Compound & Symmetry & Method & Uranium 6d density of states at the Fermi energy per eV per uranium atom & Uranium 5f density of states at the Fermi energy per eV per uranium atom & Manganese 3d density of states at the Fermi energy per eV per manganese atom & Phosphorus 3p density of states at the Fermi energy per eV per phosphorus atom \\
\hline
UMn$_4$P$_2$ & #136 & r²SCAN & 0.54 & 0.59 & 0.77 & 0.093 \\